{"formula": "K3TaSe2S2", "sg": "No. 42", "xc": "r2SCAN", "r2SCAN gap without the coupling [eV]": 2.60}
{"formula": "AgC12N2H8Cl", "sg": "No. 5", "xc": "r2SCAN", "r2SCAN gap without the coupling [eV]": 1.57}